Ga₂NP in #156 | PET-OMat-S (machine-learned potential) | unit cell volume 64.49 Å³ | number of formula units Z 1
Ti₄N₃O in #65 | LDA | volume of the unit cell 147.0 Å³ | number of atoms in the cell 16
BS (boron monosulfide) in #164 | rev-vdW-DF2 | cell volume 54.78 Å³ | number of atoms in the cell 4 | volume per atom 13.69 Å³
CsKMoF₆ in #216 | LDA | cell volume (Z = 4) 605.9 Å³ | volume per atom 16.83 Å³
Pb₇S₅SeTe in #160 | r2SCAN | volume of the unit cell (hexagonal axes) 1180 Å³ | number of atoms in the cell 42 | volume per atom 28.11 Å³
CaAs₂O₆ in #162 | r²SCAN+rVV10 | cell volume V (Z = 1) 102.3 Å³
orthorhombic LaTiO3 in Pnma | r²SCAN+U | conventional cell volume 252.2 Å³ | number of atoms in the cell 20 | volume per atom 12.61 Å³
InTe in Fm-3m | PBEsol | unit cell volume 231.5 Å³ | number of formula units Z 4 | volume per atom 28.94 Å³
In₂AlP₂As in #156 | PBEsol+D3(BJ) | volume of the unit cell (6 atoms) 143.0 Å³
Bi₂Sb in #51 | r²SCAN+rVV10 | volume of the conventional unit cell (6 atoms) 202.3 Å³
Hf5BN3 in Cm | r2SCAN | volume of the conventional unit cell 242.3 Å³ | number of formula units Z 2
Pb₂ZrTiO₆ (lead zirconate titanate 50/50) in #225 | PBE | unit-cell volume (40 atoms) 539.0 Å³
K₂Ba₅Mg₄Mn₈As₁₂ in #139 | r²SCAN+rVV10 | unit cell volume 1487 Å³ | number of formula units Z 2 | volume per atom 23.99 Å³
V₂Pd₃Pt₃ in #69 | OFR2 | cell volume (32 atoms) 460.7 Å³ | volume per atom 14.40 Å³
NbPtCu in #187 | optB88-vdW | volume of the unit cell 45.67 Å³ | number of formula units Z 1
LuGa₂Ge₂ in #139 | HSE06 | unit cell volume 202.8 Å³ | number of atoms in the cell 10
VNb2TaSi4 in Pmm2 | PBE | cell volume V 123.1 Å³ | number of atoms in the cell 8 | volume per atom 15.39 Å³
Zr₃Bi in #194 | PBEsol | unit cell volume 177.6 Å³ | number of formula units Z 2
Ba₂N₂Cl in #15 | r2SCAN | conventional cell volume 473.0 Å³ | number of atoms in the cell 20 | volume per atom 23.65 Å³
HgIn₂TeSe₃ in #8 | mBEEF | conventional cell volume 446.6 Å³ | number of atoms in the cell 14
SrGa2BiAs in P2/m | r²SCAN+rVV10 | unit cell volume 275.7 Å³ | number of formula units Z 2 | volume per atom 27.57 Å³
half-Heusler titanium nickel stannide | r²SCAN+rVV10 | cell volume 204.0 Å³ | number of atoms in the cell 12 | volume per atom 17.00 Å³
wurtzite beryllium telluride in #186 | PBEsol | unit cell volume (Z = 2) 88.34 Å³
Y₂Ag₂Ga₃ in #12 | HSE06 | unit cell volume (Z = 2) 285.0 Å³